Within HSE06, LiTlZrF6 (space group P312, No. 149) is found to have a volume per atom of 17.8 Å^3/atom. AmBi (space group R-3m, No. 166) was studied in GGA-PBEsol, where its volume per atom equals 32.4 Å^3/atom. Within SOGGA11, Al4P3Bi (space group I-42m, No. 121) is found to have a volume per atom of 22.7 Å^3/atom. Ba2MgZnAl (space group Cm, No. 8) was studied in HSE06, where its volume per atom equals 33.1 Å^3/atom.